First-principles data

r2SCAN+U predicts that a neutral Sr vacancy in SrV4O10 [P-1] (Sr-rich) has a change of net moment of -2 μB.
SCAN gives AlB2-type HoB2 a lattice constant a of 3.263 Å and a lattice constant c of 3.818 Å. In experiments on it, a = 3.279, c = 3.811 Å (AlB2 type, high-pressure synthesis).
r²SCAN gives the Mg(Ti)–F(O) pair in anatase TiO2 [I41/amd] a metastable transition level above valence band (0/-1) of 0.17 eV.
r²SCAN gives trigonal Sr6NiPd [P-31c] a magnetisation of 0.005 T and a spin polarisation at Fermi level of 20 %.
r2SCAN+rVV10 gives Im-3m Nb(110) on R-3m B6As(01-12) (remark: this method failed a lab check: work of separation) a work of separation of 3.98 J/m².
r²SCAN predicts that Ca4NpN4 [C2/m] has an electrons outside the atoms per formula unit of 0.65.
r²SCAN gives orthorhombic Mg3Pd2Ga3 [Cmcm] a plasma frequency of 5.98 eV, a rms Fermi velocity of 8.72 ×10⁵ m/s, a resistivity times mean free path of 12.6 ×10⁻¹⁶ Ω m², a lowest plasma frequency of 4.76 eV, a highest plasma frequency of 6.58 eV and a resistivity times mean free path along best axis of 10.7 ×10⁻¹⁶ Ω m².
vdW-DF2 gives CoPd5Ni6 [Pmm2] a net moment of 0.58 μB per atom.
GGA-PBEsol predicts that tetragonal Ba2SrWO6 [I4/m] has a lowest optical phonon at the zone centre (negative if imaginary) of -40.47 cm⁻¹, a mean electronic relative permittivity of 4.523, a long-wavelength refractive index (mean over directions) of 2.127 and a birefringence (extraordinary less ordinary index) of 0.032.
r2SCAN+U, with HSE06's ε∞ gives LiNbO3-type FeScO3 a static permittivity of 20.3.
GGA-PBEsol gives LiHfRhPb [F-43m] a lowest optical phonon at the zone centre (negative if imaginary) of 130.7 cm⁻¹, a mean electronic relative permittivity of 19.22, a long-wavelength refractive index (mean over directions) of 4.384 and a birefringence (extraordinary less ordinary index) of 0.000.
r²SCAN gives TiV4 [Fmmm] (on the lattice of TiNb4) a density of states within about 0.2 eV of the Fermi level of 1.161 states/eV per atom, a spin polarisation near the Fermi level of -10.40 % and a largest spin moment on one atom of 1.449 μB.